Simulation summary

DFT-HSE06 gives O<sub>2</sub>Rb<sub>2</sub>Zn (space group P2<sub>1</sub>/c) a calculated direct band gap of 2.96 eV and a calculated band gap including spin-orbit coupling of 2.95 eV.
r2SCAN+rVV10 gives Tl4OsO5 (space group I4) an electron effective mass of 1.30 mₑ.
DFT-r2SCAN predicts that Ag<sub>2</sub>GaZn<sub>3</sub> (space group P-1) has a ρλ along the worst axis of 13.4 ×10⁻¹⁶ Ω m².
r2SCAN+rVV10 gives Fd-3m LaRh2(100) on R-3m RbLaO2(10-14) a shortest interatomic distance across the interface of 2.08 Å and an interface dipole potential of 2.78 eV.